DFT results

Within r2SCAN, MgPdZn [Imma] is found to have an energy above the hull (EAH) of 11 meV per atom, a cohesive energy of 2.96 eV atom⁻¹, a DOS at EF of 0.32 per eV per atom, an unrenormalised electronic heat capacity coefficient of 2.25 mJ/(mol K²) and a crystal density of 6.74 g/cm3.